- BaCrF$_{6}$ (C2/m, No. 12): r²SCAN+U electrons per atom (filled shells, Ba 5p) 6.0, band centre from the valence band top (filled shells, Ba 5p) -9.72 eV, electrons per atom (filled shells, Cr 3d) 3.6, band centre from the valence band top (filled shells, Cr 3d) -3.37 eV, electrons per atom (filled shells, F 2p) 5.6, band centre from the valence band top (filled shells, F 2p) -3.05 eV
- K$_{3}$WF$_{8}$ (Cmc2$_{1}$, No. 36): r²SCAN+U net moment 0.08 μB per atom
- SnTeS$_{4}$ (P2/m, No. 10), +1.5% shear strain between [100] and [010]: GLLB-SC mean electron mass 0.50 electron masses
- C$_{12}$H$_{10}$CoN$_{6}$O$_{6}$ (P2$_{1}$/c, No. 14): r²SCAN+rVV10 density 1.88 g/cm³
- InSb-I, Sb$_{In}$ defect, in the growth that favours it most: r²SCAN+rVV10 with HSE06 band edges (remark: further charges may be stable) formation energy with Fermi level in mid gap 1.06 eV
- La$_{3}$Au$_{4}$Si$_{4}$ (Immm, No. 71): DFT-r2SCAN nearest neighbours (Si–Si) 2.43 Å, nearest neighbours (Au–Si) 2.54 Å, nearest neighbours (La–Au) 3.14 Å, nearest neighbours (La–Si) 3.17 Å
- Sc$_{2}$Ru$_{3}$Pt (R-3m, No. 166): DFT-HSE06 density of states within about 0.2 eV of the Fermi level 0.401 states/eV per atom, shear modulus (Hill average) 73.58 GPa, Young's modulus (Hill average) 197.1 GPa, elastic constant C11 316.6 GPa, elastic constant C12 209.3 GPa, elastic constant C13 119.2 GPa
- antifluorite Mg$_{2}$C: DFT-r2SCAN bulk modulus 98 GPa [observed: bulk modulus = 87 GPa (cubic)]
- SrIn$_{2}$Cl$_{4}$ (C2/m, No. 12): DFT-HSE06 calculated band gap 3.32 eV
- Hf$_{2}$NbSb (P4/mmm, No. 123), (100) surface plane, NbSb-terminated, with 2 Hf beneath: DFT-r2SCAN work function 4.13 eV
- AgMgGaSe$_{3}$ (Cm, No. 8), at 300 K: r²SCAN+rVV10 lattice thermal conductivity within one 100 nm grain (a) 0.73 W/(m K), lattice thermal conductivity within one 100 nm grain (b) 1.7 W/(m K), lattice thermal conductivity within one 100 nm grain (c) 0.76 W/(m K)
- largely disordered cadmium gate electrode on a-HfO$_{2}$, interfacial oxygen 2 nm⁻²: DFT-r2SCAN (remark: a learned potential made the glass) work function of the parted electrode 4.966 eV, unrelaxed work of separation 2.343 J/m²
- LaRhBiO6 (P312): PBEsol+U density of states within about 0.2 eV of the Fermi level 0.508 states/eV per atom, spin polarisation near the Fermi level -67.41 %, largest spin moment on one atom 0.599 μB
- B$_{4}$C (Cm, No. 8), Cr$_{B}$ defect: the study of a defect in HSE06 (with r²SCAN's lattice and size correction) defect's donor level by HSE06, below the conduction-band bottom 2.63 eV, defect's acceptor level by HSE06, above the valence-band top 2.73 eV, defect's deepest level by HSE06, from the nearer band edge 1.16 eV
- LN-type ZnSnO$_{3}$: DFT-r2SCAN (remark: signs depend on the cell's orientation) ions' part of the Pockels coefficient (r13) -1.88 pm/V, ions' part of the Pockels coefficient (r33) -1.16 pm/V, ions' part of the Pockels coefficient (r51) -0.55 pm/V, ions' part of the Pockels coefficient (r22) 0.33 pm/V
- Rb$_{2}$POF$_{5}$ (I4mm, No. 107): DFT-r2SCAN energy above hull 47 meV/atom, cohesive energy 4.19 eV/atom, density 3.48 g/cm³